1. orthorhombic BHf in Cmcm: PET-OMAD-S (machine-learned potential) (remark: without LO-TO splitting) highest phonon wavenumber at q = 0 (without LO–TO splitting) 627 cm-1